Calculated properties

crystal	symmetry	functional	magnetic moment [μB/atom]
orthorhombic In3Ba4Ge	Pmm2	r2SCAN	0.00
monoclinic TiAg2Te3	C2/m	r2SCAN+rVV10	0.00
B2 GaRu	Pm-3m	r2SCAN	0.00
monoclinic VHf3S4Se4	Pm	TM	0.09